Compound, Space group, Functional, Result
bismuth nickelate, R3, r²SCAN+U, second-order elastic constant C11 243 GPa; second-order elastic constant C12 125 GPa; second-order elastic constant C13 91.8 GPa; second-order elastic constant C33 166 GPa; second-order elastic constant C44 66.1 GPa; second-order elastic constant C14 -3.0 GPa
CoGa(BO3)2, R-3, r²SCAN+U, second-order elastic constant C15 12.4 GPa
Rh₃NbY₂, R3̄m, DFT-r2SCAN, second-order elastic constant C11 239 GPa; second-order elastic constant C12 76.0 GPa; second-order elastic constant C13 105 GPa; second-order elastic constant C33 295 GPa; second-order elastic constant C44 36.7 GPa; second-order elastic constant C14 4.9 GPa
In₃Sc₂Y, P4/mmm, DFT-r2SCAN, second-order elastic constant C11 73.2 GPa; second-order elastic constant C12 68.9 GPa; second-order elastic constant C13 62.5 GPa; second-order elastic constant C33 76.4 GPa; second-order elastic constant C44 58.7 GPa; second-order elastic constant C66 53.6 GPa